Calculated properties

[r²SCAN] La3Pd2Zn2Si4 [#71]: unscreened plasma energy of the conduction electrons = 2.70 eV, lowest of the three principal unscreened plasma energies = 2.07 eV, first (lowest) plasmon energy = 13.74 eV, solar absorptance of an opaque sample = 49 %, fraction of daylight transmitted by a 10-nm-thick film = 24 %, hyperbolic bandwidth = 0.00 eV
[r²SCAN] PdPtGe2 [#164]: unscreened plasma energy of the conduction electrons = 7.07 eV, lowest of the three principal unscreened plasma energies = 5.62 eV, first (lowest) plasmon energy = 17.41 eV, quasi-static Q_LSPR (−ε_1/ε_2) at 633 nm = 0.55, solar absorptance of an opaque sample = 33 %, fraction of daylight transmitted by a 10-nm-thick film = 29 %
[r²SCAN] TiAu4Zn5 [P4/mmm]: unscreened plasma energy of the conduction electrons = 6.09 eV, lowest of the three principal unscreened plasma energies = 4.89 eV, first (lowest) plasmon energy = 12.10 eV, quasi-static Q_LSPR (−ε_1/ε_2) at 633 nm = 0.55, solar absorptance of an opaque sample = 28 %, fraction of daylight transmitted by a 10-nm-thick film = 22 %
[r²SCAN] YSc4Pt5 [#123]: unscreened plasma energy of the conduction electrons = 5.75 eV, lowest of the three principal unscreened plasma energies = 2.93 eV, first (lowest) plasmon energy = 12.15 eV, quasi-static Q_LSPR (−ε_1/ε_2) at 633 nm = 0.79, solar absorptance of an opaque sample = 35 %, fraction of daylight transmitted by a 10-nm-thick film = 49 %
[r²SCAN] Mg11Cu4Zn9 [Cmmm]: unscreened plasma energy of the conduction electrons = 5.97 eV, lowest of the three principal unscreened plasma energies = 5.29 eV, first (lowest) plasmon energy = 11.55 eV, quasi-static Q_LSPR (−ε_1/ε_2) at 633 nm = 1.6, solar absorptance of an opaque sample = 16 %, fraction of daylight transmitted by a 10-nm-thick film = 18 %
[r²SCAN] Co2AuGe4 [#166]: unscreened plasma energy of the conduction electrons = 5.32 eV, lowest of the three principal unscreened plasma energies = 3.05 eV, first (lowest) plasmon energy = 18.21 eV, solar absorptance of an opaque sample = 43 %, fraction of daylight transmitted by a 10-nm-thick film = 27 %, hyperbolic bandwidth = 0.00 eV
[r²SCAN] Pd3Ag [#25]: unscreened plasma energy of the conduction electrons = 5.02 eV, lowest of the three principal unscreened plasma energies = 3.65 eV, first (lowest) plasmon energy = 7.53 eV, quasi-static Q_LSPR (−ε_1/ε_2) at 633 nm = 0.51, solar absorptance of an opaque sample = 32 %, fraction of daylight transmitted by a 10-nm-thick film = 26 %
[r²SCAN] CaCoP [#12]: unscreened plasma energy of the conduction electrons = 1.96 eV, lowest of the three principal unscreened plasma energies = 1.29 eV, first (lowest) plasmon energy = 15.46 eV, solar absorptance of an opaque sample = 55 %, fraction of daylight transmitted by a 10-nm-thick film = 41 %, hyperbolic bandwidth = 0.00 eV